DFT results

crystal & symmetry & theory & result \\
\hline
triclinic CaGe$_2$O$_5$ & - & r2SCAN & unit cell volume (16 atoms) 181.8 Å³ \\
H$_2$I$_3$ & Fdd2 & LDA & conventional cell volume 1114 Å³; number of atoms in the cell 40 \\
TiMo2Au & P4/mmm & r2SCAN & unit cell volume 257.3 Å³; number of formula units Z 4 \\
Mo$_3$CoP$_4$ & Pmn2$_1$ & r2SCAN+rVV10 & cell volume (32 atoms) 436.2 Å³ \\
CsMg$_4$PAs$_2$ & P4/mmm & HSE06 & volume of the unit cell (8 atoms) 210.6 Å³; volume per atom 26.32 Å³ \\
CuAuSn$_6$ & R$\bar{3}$ & r2SCAN & volume of the unit cell (hexagonal axes) 586.8 Å³; number of formula units Z 3 \\
Zr$_4$Ta$_4$TeSe$_3$ & I4mm & r2SCAN+rVV10+SOC & volume of the conventional unit cell 504.1 Å³; number of formula units Z 2; volume per atom 21.01 Å³ \\
Sc$_6$GaAs$_2$S$_3$ & C2/m & r2SCAN & unit-cell volume 462.0 Å³; number of formula units Z 2 \\
SrSc$_2$Os & Cmcm & r2SCAN & cell volume V (Z = 8) 979.5 Å³ \\
Rb$_2$CsRhF$_6$ & Fm$\bar{3}$m & B1WC & unit cell volume 819.3 Å³; number of formula units Z 4 \\
Ni(NO$_3$)$_2$ & Pa$\bar{3}$ & r2SCAN+U & unit cell volume (36 atoms) 406.8 Å³ \\
NiS & Fm$\bar{3}$m & PET-MAD-S 1.6 (machine-learned potential) & unit cell volume (Z = 4) 103.6 Å³; volume per atom 12.95 Å³ \\
HfTe3 & P21/m & r2SCAN+rVV10 & unit-cell volume 233.4 Å³; number of formula units Z 2 \\
trigonal HfZrSnO6 & P3m1, #156 & PET-OMAD-S (machine-learned potential) & cell volume 97.18 Å³; number of formula units Z 1 \\
BaPtSi & P213 & r2SCAN & conventional cell volume 297.7 Å³; number of atoms in the cell 12 \\
monoclinic Tl2RuCl2Br4 & C2/m, #12 & r2SCAN & cell volume (18 atoms) 525.1 Å³; volume per atom 29.17 Å³ \\
K$_3$BiO$_4$ & P2/c & r2SCAN & conventional cell volume (Z = 2) 276.3 Å³ \\
trigonal BaNiO2 & P3_121, #152 & HSE06 & cell volume V 198.9 Å³; number of formula units Z 3 \\
GaP & P4$_2$/mnm & MACE-MPA-0 (machine-learned potential) & cell volume V 175.4 Å³; number of atoms in the cell 8; volume per atom 21.93 Å³ \\
AgPdSn & F$\bar{4}$3m & rSCAN & volume of the unit cell 247.6 Å³; number of formula units Z 4 \\
Os$_4$AlSi$_3$ & Im$\bar{3}$m & r2SCAN & volume of the conventional unit cell (Z = 2) 204.2 Å³; volume per atom 12.76 Å³ \\
Mg2Cd2HgTe5 & Imm2 & PET-MAD-S 1.6 (machine-learned potential) & unit-cell volume (20 atoms) 692.2 Å³; volume per atom 34.61 Å³ \\
SrAgSn & P63/mmc & SOGGA & unit-cell volume (Z = 2) 156.5 Å³ \\
Hf2Ga & I4/mcm & PET-OMAD-S (machine-learned potential) & unit cell volume (12 atoms) 229.6 Å³ \\